r²SCAN run on GaMg4Ni [C2/c, no. 15] finished: ΔE_hull = 71 meV per atom, cohesive energy = 2.51 eV atom⁻¹, density of states at the Fermi level = 0.36 per eV per atom, unenhanced Sommerfeld coefficient γ = 5.16 mJ/(mol K²), density ρ = 3.31 g/cm³
r²SCAN run on Al16Co7Zr6 [Fm-3m, no. 225] finished: ΔE_hull = 4 meV per atom, cohesive energy = 4.87 eV atom⁻¹, density of states at the Fermi level = 0.46 per eV per atom, unenhanced Sommerfeld coefficient γ = 31.3 mJ/(mol K²), density ρ = 5.34 g/cm³
r²SCAN run on CaSi2Y [Amm2, no. 38] finished: ΔE_hull = 41 meV per atom, cohesive energy = 4.60 eV atom⁻¹, density of states at the Fermi level = 0.55 per eV per atom, unenhanced Sommerfeld coefficient γ = 5.16 mJ/(mol K²), density ρ = 3.42 g/cm³
r²SCAN run on Ga2Pt9Ti [P4/mmm, no. 123] finished: ΔE_hull = 1 meV per atom, cohesive energy = 5.77 eV atom⁻¹, density of states at the Fermi level = 0.58 per eV per atom, unenhanced Sommerfeld coefficient γ = 16.4 mJ/(mol K²), density ρ = 17.96 g/cm³, ΔEf with SOC = -0.615 eV atom⁻¹
r²SCAN run on GeNi4Si3Y2 [P-4m2, no. 115] finished: ΔE_hull = 17 meV per atom, cohesive energy = 5.29 eV atom⁻¹, density of states at the Fermi level = 0.48 per eV per atom, unenhanced Sommerfeld coefficient γ = 11.4 mJ/(mol K²), density ρ = 6.33 g/cm³
r²SCAN run on Ga4La3Sc4 [Immm, no. 71] finished: ΔE_hull = 48 meV per atom, cohesive energy = 4.10 eV atom⁻¹, density of states at the Fermi level = 0.64 per eV per atom, unenhanced Sommerfeld coefficient γ = 16.6 mJ/(mol K²), density ρ = 5.24 g/cm³
r²SCAN run on Al2InSc9 [P4/mmm, no. 123] finished: ΔE_hull = 30 meV per atom, cohesive energy = 4.11 eV atom⁻¹, density of states at the Fermi level = 0.69 per eV per atom, unenhanced Sommerfeld coefficient γ = 19.6 mJ/(mol K²), density ρ = 3.55 g/cm³
r2SCAN+U run on Nb3O12Ra4V [Im-3m, no. 229] finished: ΔE_hull = 17 meV per atom, density of states at the Fermi level = 0.17 per eV per atom, unenhanced Sommerfeld coefficient γ = 8.2 mJ/(mol K²), density ρ = 8.33 g/cm³, ΔEf with SOC = -3.092 eV atom⁻¹
r2SCAN+rVV10 run on AsSbSr4 [P4/mmm, no. 123] finished: ΔE_hull = 107 meV per atom, cohesive energy = 3.30 eV atom⁻¹, density of states at the Fermi level = 0.44 per eV per atom, unenhanced Sommerfeld coefficient γ = 6.18 mJ/(mol K²), density ρ = 4.16 g/cm³, ΔEf with SOC = -1.029 eV atom⁻¹
r²SCAN run on Ba2Ge3Ni5 [Ibam, no. 72] finished: ΔE_hull = 135 meV per atom, cohesive energy = 4.19 eV atom⁻¹, density of states at the Fermi level = 0.66 per eV per atom, unenhanced Sommerfeld coefficient γ = 15.6 mJ/(mol K²), density ρ = 6.01 g/cm³
r²SCAN run on Ir2Te2Zr7 [Imm2, no. 44] finished: ΔE_hull = 35 meV per atom, cohesive energy = 6.12 eV atom⁻¹, density of states at the Fermi level = 0.88 per eV per atom, unenhanced Sommerfeld coefficient γ = 22.9 mJ/(mol K²), density ρ = 8.69 g/cm³, ΔEf with SOC = -0.786 eV atom⁻¹
r²SCAN run on Al2PdY [Cmcm, no. 63] finished: ΔE_hull = 0.0 meV per atom, cohesive energy = 4.69 eV atom⁻¹, density of states at the Fermi level = 0.41 per eV per atom, unenhanced Sommerfeld coefficient γ = 3.88 mJ/(mol K²), density ρ = 5.44 g/cm³
r²SCAN run on Au5Ge2Sb2 [C2/m, no. 12] finished: ΔE_hull = 129 meV per atom, cohesive energy = 3.23 eV atom⁻¹, density of states at the Fermi level = 0.42 per eV per atom, unenhanced Sommerfeld coefficient γ = 8.82 mJ/(mol K²), density ρ = 11.21 g/cm³, ΔEf with SOC = 0.095 eV atom⁻¹
r²SCAN run on Ho2ReB6 [Pbam] (remark: 4f levels left out) finished: ΔE_hull = 0.0 meV per atom, density of states at the Fermi level = 0.19 per eV per atom, unenhanced Sommerfeld coefficient γ = 3.96 mJ/(mol K²), density ρ = 10.04 g/cm³, ΔEf with SOC = -0.713 eV atom⁻¹
r²SCAN run on AsCrNaO [Pmma, no. 51] finished: ΔE_hull = 266 meV per atom, cohesive energy = 3.68 eV atom⁻¹, density of states at the Fermi level = 0.32 per eV per atom, unenhanced Sommerfeld coefficient γ = 3.00 mJ/(mol K²), density ρ = 4.06 g/cm³
r²SCAN run on Co5Ge4Mg2 [Fmmm, no. 69] finished: ΔE_hull = 145 meV per atom, cohesive energy = 3.88 eV atom⁻¹, density of states at the Fermi level = 0.44 per eV per atom, unenhanced Sommerfeld coefficient γ = 11.4 mJ/(mol K²), density ρ = 6.49 g/cm³
r²SCAN run on BaGe2Rh [Cmcm, no. 63] finished: ΔE_hull = 114 meV per atom, cohesive energy = 4.45 eV atom⁻¹, density of states at the Fermi level = 0.51 per eV per atom, unenhanced Sommerfeld coefficient γ = 4.76 mJ/(mol K²), density ρ = 7.01 g/cm³
r²SCAN run on Ag3InMg2 [Cmmm, no. 65] finished: ΔE_hull = 13 meV per atom, cohesive energy = 2.57 eV atom⁻¹, density of states at the Fermi level = 0.23 per eV per atom, unenhanced Sommerfeld coefficient γ = 3.18 mJ/(mol K²), density ρ = 7.27 g/cm³
r²SCAN run on CuLaPtSn2 [I-4m2, no. 119] finished: ΔE_hull = 91 meV per atom, cohesive energy = 4.68 eV atom⁻¹, density of states at the Fermi level = 0.38 per eV per atom, unenhanced Sommerfeld coefficient γ = 4.45 mJ/(mol K²), density ρ = 9.35 g/cm³, ΔEf with SOC = -0.665 eV atom⁻¹
r²SCAN run on CaHgSn [P63mc] finished: ΔE_hull = 0.0 meV per atom, cohesive energy = 2.54 eV atom⁻¹, density of states at the Fermi level = 0.12 per eV per atom, unenhanced Sommerfeld coefficient γ = 0.81 mJ/(mol K²), density ρ = 7.55 g/cm³, ΔEf with SOC = -0.640 eV atom⁻¹
r²SCAN run on AgSiSr [I-4m2, no. 119] finished: ΔE_hull = 88 meV per atom, cohesive energy = 3.47 eV atom⁻¹, density of states at the Fermi level = 0.74 per eV per atom, unenhanced Sommerfeld coefficient γ = 5.22 mJ/(mol K²), density ρ = 4.92 g/cm³
r²SCAN run on CoNi15 [P4/mmm] finished: ΔE_hull = 5 meV per atom, cohesive energy = 4.66 eV atom⁻¹, density of states at the Fermi level = 1.09 per eV per atom, unenhanced Sommerfeld coefficient γ = 41.0 mJ/(mol K²), density ρ = 9.24 g/cm³
r²SCAN run on CuGa4Mn2 [I4/mmm, no. 139] finished: ΔE_hull = 79 meV per atom, cohesive energy = 3.20 eV atom⁻¹, density of states at the Fermi level = 0.32 per eV per atom, unenhanced Sommerfeld coefficient γ = 5.32 mJ/(mol K²), density ρ = 7.15 g/cm³
r²SCAN run on Ti2VMo2 [R-3m] finished: ΔE_hull = 41 meV per atom, cohesive energy = 5.13 eV atom⁻¹, density of states at the Fermi level = 1.10 per eV per atom, unenhanced Sommerfeld coefficient γ = 12.95 mJ/(mol K²), density ρ = 7.30 g/cm³